{"compound": "EuBa5", "space_group": "Cmmm", "method": "r²SCAN", "average partial charge on barium by Bader partitioning [e]": 0.21, "average partial charge on europium by Bader partitioning [e]": -1.03}